Task: estimate the PBEsol result for Rh₅Pt (P4/mmm) (on the lattice of Rh5Co).
Answer: mean nearest-neighbour distance 2.615 Å and mean distance between the platinum site and the 12 closest atoms 2.672 Å

Task: estimate the r2SCAN result for W₃Si₄ (I4/mmm) (+1.12% shear strain between [110] and [001]).
Answer: mean nearest-neighbour distance 2.569 Å, shortest Si nearest-neighbour distance 2.553 Å and maximum first-shell bond length around silicon 3.182 Å

Task: estimate the PBEsol result for ordered Cs₀.₂₅Rb₀.₇₅Cl₂ (Cm) (on the lattice of CsRb3Br8).
Answer: mean nearest-neighbour distance 2.763 Å and average distance from the Cl site to its first coordination shell 2.485 Å

Q: What does r2SCAN give for sodium tetrathioarsenate (Na₃AsS₄) (Pmn2₁) (on the lattice of Ag3AsS4)?
A: The mean nearest-neighbour distance is 2.386 Å and the mean distance between the sodium site and the 4 closest atoms is 2.800 Å.

Q: What does r2SCAN give for the (001) surface of LaPb (I41/amd) (22.1 Å film)?
A: The mean nearest-neighbour distance is 3.362 Å, the film thickness t from the outermost nuclear positions is 20.22 Å and the minimum interatomic distance is 3.358 Å.

Q: What does r2SCAN give for Mg₂Zn₄S₃Se₃ (P2/m) (on the lattice of Mg2Cd4S3Se3)?
A: The mean nearest-neighbour distance is 2.562 Å and the mean distance between the zinc site and the 6 closest atoms is 2.757 Å.

Task: estimate the r2SCAN result for Fe₇Ga (I4/mmm) (on the lattice of Fe7Sn).
Answer: mean nearest-neighbour distance 2.534 Å and mean distance between the gallium site and the 14 closest atoms 2.730 Å

Q: What does r2SCAN give for MgIn₂SeS₂Te (P1) (on the lattice of MgGa2SeS2Te)?
A: The mean nearest-neighbour distance is 2.482 Å and the mean distance between the indium site and the 4 closest atoms is 2.548 Å.